| Compound | Symmetry | Theory | Result |
|---|---|---|---|
| Cu3TaSe3S | R3m | DFT (PBE) | cell volume V (hexagonal axes, Z = 3) 551.0 Å³ |
| KAg3TiSe4 | P-43m | r2SCAN+D3(BJ)-ATM | cell volume V 256.5 Å³; number of formula units Z 1 |
| YSc2Hf3N6 | C2/m | r2SCAN meta-GGA | cell volume V (Z = 2) 287.3 Å³ |
| Ge2Sn2STe3 | P4mm | PET-OMat-S (machine-learned potential) | cell volume V 229.6 Å³; number of formula units Z 1 |
| Co2Ni | Pnma | DFT (PBEsol) | cell volume V 124.3 Å³; number of atoms in the cell 12 |
| half-Heusler TiPtGe | - | r2SCAN+D3(BJ)-ATM | cell volume V 208.6 Å³; number of atoms in the cell 12 |
| Li2TlAlSe4 | I-4 | vdW-DF-C09 | cell volume V 403.2 Å³; number of formula units Z 2; volume per atom 25.20 Å³ |
| Hf2AlB2 | P-6m2 | r2SCAN meta-GGA | cell volume V 69.55 Å³; number of atoms in the cell 5 |